Computed values

## SrMg2Bi2 (P-3m1, #164), (10-11) surface plane
DFT-r2SCAN results
surface ionization energy: 3.89 eV

## Li3BO3 (trilithium borate) (P21/c, #14)
DFT-r2SCAN results
Li-projected mean phonon frequency: 433 cm⁻¹
B-projected mean phonon frequency: 900 cm⁻¹
O-projected mean phonon frequency: 482 cm⁻¹